[r²SCAN] Sc6ZnIn (P4/mmm): net magnetic moment = 0.37 μB/atom
[r²SCAN] Rb2IF5 (P-1): mean electron effective mass = 5.60 m_e